Simulation summary

| compound | space group | functional | ΔH_f [eV atom⁻¹] |
|---|---|---|---|
| Ga3SeS | P2/m, monoclinic | GGA-PBEsol | -0.35 |